VTi2Se4Te2 (C2/m) | rVV10 | unit-cell volume 431.8 Å³ | number of formula units Z 2
ZrAlC2 (P4/mmm) | PBEsol | conventional cell volume (4 atoms) 46.02 Å³ | volume per atom 11.51 Å³
L12 MnPt3 | PBEsol | cell volume (Z = 1) 58.10 Å³
FeCo2Ni (P4/mmm) | EAM (force field) | volume of the unit cell 44.81 Å³ | number of atoms in the cell 4
TiNbTaAl5 (P4/mmm) | PBEsol | cell volume V (Z = 1) 127.8 Å³
cubic copper oxoselenite | r2SCAN+U | conventional cell volume 714.0 Å³ | number of atoms in the cell 56
ordered Rb0.5K0.5Br (R-3m) | r2SCAN | volume of the unit cell (hexagonal axes) 464.8 Å³ | number of atoms in the cell 12 | volume per atom 38.74 Å³
CsInOS (Pmm2) | MACE-MPA-0 (machine-learned potential) | cell volume (Z = 1) 112.8 Å³
CaPd2P4 (I4/mmm) | optB86b-vdW | unit-cell volume (Z = 2) 266.2 Å³ | volume per atom 19.02 Å³
Au2WS4 (I-42m) | r2SCAN+rVV10 | volume of the conventional unit cell (14 atoms) 326.3 Å³ | volume per atom 23.30 Å³
BaBe2P2 (I4/mmm) | MACE-MPA-0 (machine-learned potential) | unit cell volume 185.4 Å³ | number of formula units Z 2 | volume per atom 18.54 Å³
HfTiSe4 (C2/m) | PBE+D3(BJ) | unit cell volume 536.4 Å³ | number of formula units Z 4
ZnAl4P4S (R3m) | HSE06 | conventional cell volume (hexagonal axes, Z = 3) 612.7 Å³
Pb2NbO4 (I4/mmm) | SCAN+rVV10 | conventional cell volume 209.5 Å³ | number of formula units Z 2
Hf3TaRh2 (P4/mmm) | HSE06 | cell volume (6 atoms) 108.6 Å³
Ta2WCN2 (Amm2) | PET-MAD-S 1.6 (machine-learned potential) | volume of the conventional unit cell 128.7 Å³ | number of atoms in the cell 12
Cd4Pd2GaAl (P-6m2) | r2SCAN-L | cell volume 150.3 Å³ | number of formula units Z 1
ScPaTe4 (P2/m) | r2SCAN+rVV10 | volume of the conventional unit cell (Z = 1) 205.4 Å³
Mo3N2 (R-3c) | optB86b-vdW | cell volume V (hexagonal axes) 339.3 Å³ | number of atoms in the cell 30 | volume per atom 11.31 Å³
PbSnSTe (R3m) | PET-OMat-S (machine-learned potential) | unit cell volume (hexagonal axes) 359.9 Å³ | number of atoms in the cell 12
Ti2AlRuO6 (R3) | PBE | unit cell volume (hexagonal axes, Z = 3) 304.9 Å³
Mn2PI (P-3m1) | r2SCAN | unit cell volume (8 atoms) 183.8 Å³ | volume per atom 22.97 Å³
ordered Sn0.125Si0.875 (P-4m2) | GFN1-xTB (tight binding) | unit cell volume 184.3 Å³ | number of atoms in the cell 8
Pt5CuSi (P4/mmm) | HISS+SOC | conventional cell volume 103.3 Å³ | number of formula units Z 1